Simulation summary

formula  space group  method  result
chromium nitride  I4/mmm  DFT (PBE)  volume of the unit cell (Z = 2) 35.53 Å³
Ag3ZnO2  P31m  DFT (r2SCAN)  volume of the unit cell (72 atoms) 1021 Å³; volume per atom 14.18 Å³
MgAs2O6  P-31m  DFT (r2SCAN)  volume of the unit cell 89.46 Å³; number of atoms in the cell 9
CaRh3Sn2  P6/mmm  r²SCAN+SOC  volume of the unit cell 118.3 Å³; number of formula units Z 1
Hf2VC2  R-3m  hybrid DFT (HSE06)  volume of the unit cell (hexagonal axes, Z = 3) 197.8 Å³; volume per atom 13.19 Å³
rubidium periodate  I41/a  DFT (r2SCAN)  volume of the unit cell (24 atoms) 457.0 Å³
V2Cu3Ni3  Pmmm  DFT (PBEsol)  volume of the unit cell 92.11 Å³; number of atoms in the cell 8
BaCu2Al  R-3m  DFT (PBEsol)  volume of the unit cell (hexagonal axes, 12 atoms) 266.9 Å³; volume per atom 22.24 Å³
Be2Ge2PSbAs2  C2  DFT (PBEsol)  volume of the unit cell 323.5 Å³; number of formula units Z 2; volume per atom 20.22 Å³
Sr2Cu2HgO2Se2  I4/mmm  DFT (PBEsol)  volume of the unit cell (18 atoms) 327.9 Å³
CaGaAlTe4  I222  MACE-MPA-0 (machine-learned potential)  volume of the unit cell (14 atoms) 456.7 Å³
GeSi7  R3m  GFN1-xTB (tight binding)  volume of the unit cell (hexagonal axes) 533.6 Å³; number of formula units Z 3